{"compound": "Cs3Na2LaCl9", "space_group": "P-3m1", "method": "hybrid DFT (HSE06)", "maximum absolute local magnetic moment on Cl (atomic-sphere integration) [μ_B]": 0.29}